Calculated properties

Compound & Symmetry & Method & Remark & Bulk over shear modulus & Longitudinal sound speed [km/s] & Transverse sound speed [km/s] & Mean sound speed [km/s] & Debye temperature [K] & Minimum lattice thermal conductivity [W/(m K)] \\
\hline
Hf5Co4Zn & P4/mmm & DFT (r2SCAN) & metallic, and in good metals electrons carry most of the heat & 1.86 & 4.51 & 2.53 & 2.81 & 330 & 0.83 \\
HoB4 & No. 127 & DFT (r2SCAN) & metallic, and in good metals electrons carry most of the heat & 1.26 & 7.47 & 4.64 & 5.11 & 706 & 2.0 \\
Ag2Ba2SeS2 & No. 12 & r2SCAN+rVV10 & - & 2.45 & 3.69 & 1.90 & 2.12 & 208 & 0.45 \\
Sn2Zn2Sr3 & No. 71 & DFT (r2SCAN) & metallic, and in good metals electrons carry most of the heat & 1.49 & 3.87 & 2.31 & 2.55 & 242 & 0.48 \\
AuYb & No. 62 & DFT (r2SCAN) & metallic, and in good metals electrons carry most of the heat & 2.62 & 2.82 & 1.42 & 1.59 & 164 & 0.38 \\
C17H12FNO & No. 2 & r2SCAN+rVV10 & - & 2.16 & 3.71 & 1.98 & 2.22 & 313 & 0.96 \\
IrRhCr2 & No. 65 & DFT (r2SCAN) & metallic, and in good metals electrons carry most of the heat & 1.79 & 5.45 & 3.09 & 3.43 & 428 & 1.1 \\
InAgBa & No. 12 & DFT (r2SCAN) & metallic, and in good metals electrons carry most of the heat & 2.34 & 2.64 & 1.38 & 1.54 & 147 & 0.31 \\